Crystal, Symmetry, Functional, Result
LiYAuAl, F-43m, DFT (LDA), electron band mass 0.59 m_e
ordered Sr0.5Ca0.5As, P-62m, r2SCAN+rVV10, compression modulus 47 GPa